Calculated properties

formula, space group, method, remark, total magnetic moment per formula unit [μB]
NiMgF₄, #109, r2SCAN+U, -, 0.00
V₃O₇, #15, r2SCAN+U, the magnetic order is undecided, 1.0
SnZrVS6, P3m1, r2SCAN+rVV10, another spin order may be lower, 0.99
Fe₅CuO₉, #2, r2SCAN+U, -, 3.0
SrSi₃, #139, r²SCAN, -, 0.00
VNb₄MgO₁₂, #1, r2SCAN+U, -, 0.00
Cr2VO3(OH)3, Cm, r2SCAN+U+rVV10, -, 0.00
HgSrSbH, #129, r²SCAN, -, 0.00
Cu3Se4, P-3m1, r2SCAN+rVV10, -, 0.00
AuMn₂Si, #123, LDA, -, 0.00
Si3H7O2(OH), P1, r2SCAN+D4, -, 0.00
FeCuCl₄, #65, GGA-PBEsol, another spin order may be lower, 4.38
HfIn₂F₁₁, #72, r²SCAN, -, 1.00
Al₅Ni₂Zr, #139, r²SCAN, -, 0.00
Cd₂SnFe₃, #123, GGA-PBEsol, another spin order may be lower, 6.45
AlB2-type GdB₂, -, r²SCAN, -, 7.40
GaTiCo₂, #225, r2SCAN+D3, in its own antiferromagnetic order, 0.00
MoBeO₄, #215, r²SCAN, -, 0.00
Mn₂O₅P, #141, GGA-PBE, -, 0.00
WSiO₅, #9, r2SCAN+rVV10, -, 0.00
AgCo5Se8, Cm, r²SCAN, -, 0.00
Co₂LiO₄, #10, r2SCAN+U+rVV10, -, 0.00
Hf2N2Po, Immm, r2SCAN+rVV10, -, 0.00
W₂SiS₆, #164, r2SCAN+rVV10, -, 0.00
Tl₂AcRa, #38, r²SCAN, -, 0.00
Ge₂WN₄, #194, r²SCAN, -, 0.00
PtBa₂K, #164, r2SCAN+rVV10, -, 0.00
Ag₅Cu₃P₄O₁₆, #15, r2SCAN+U, -, 0.00
U₂CrN₃, #71, r²SCAN, -, 0.00
Ga₂LiNaTe₄, #82, r2SCAN+rVV10, -, 0.00
ZnAg₂SiSe₃S, #8, HSE06, -, 0.00
MoCsSO₆, #149, AM05+SOC, -, 0.40